Simulation summary

## TiLaSrO4 (C2/m)
PBEsol+DMFT at 600 K results
magnetic-ion contribution to the states at the poorer edge of the DMFT gap (0 if there is no gap or a wide band sets it): 0.0 %
electronic heat capacity coefficient by DMFT: 26.6 mJ/(mol K²)

## LiV3S6 (P-1), double counting: fixed, kelvin: 600
PBEsol+DMFT at 600 K with a fixed double counting results
magnetic-ion contribution to the states at the poorer edge of the DMFT gap (0 if there is no gap or a wide band sets it): 0.0 %
electronic heat capacity coefficient by DMFT: 47 mJ/(mol K²)

## SrLaNiO4 (I4mm), double counting: following, kelvin: 600
PBEsol+DMFT at 600 K results
magnetic-ion contribution to the states at the poorer edge of the DMFT gap (0 if there is no gap or a wide band sets it): 0.0 %
electronic heat capacity coefficient by DMFT: 7.7 mJ/(mol K²)

## Ni3Ga (Pm-3m), double counting: fixed, kelvin: 600
PBEsol+DMFT at 600 K with a fixed double counting results
magnetic-ion contribution to the states at the poorer edge of the DMFT gap (0 if there is no gap or a wide band sets it): 0.0 %
electronic heat capacity coefficient by DMFT: 22.0 mJ/(mol K²)
experimental value: Ni3Ga (Cu3Au type, Pm-3m): Sommerfeld coefficient = 24 mJ/(mol K²)

## V3NiS6 (P-1), double counting: fixed, kelvin: 600
PBEsol+DMFT at 600 K with a fixed double counting results
magnetic-ion contribution to the states at the poorer edge of the DMFT gap (0 if there is no gap or a wide band sets it): 0.0 %
electronic heat capacity coefficient by DMFT: 44 mJ/(mol K²)

## Co4NaS5 (R-3m), double counting: fixed, kelvin: 600
PBEsol+DMFT at 600 K with a fixed double counting results
magnetic-ion contribution to the states at the poorer edge of the DMFT gap (0 if there is no gap or a wide band sets it): 0.0 %
electronic heat capacity coefficient by DMFT: 59 mJ/(mol K²)

## VNi3S4 (C2/m), double counting: fixed, kelvin: 600
PBEsol+DMFT at 600 K with a fixed double counting results
magnetic-ion contribution to the states at the poorer edge of the DMFT gap (0 if there is no gap or a wide band sets it): 0.0 %
electronic heat capacity coefficient by DMFT: 57.6 mJ/(mol K²)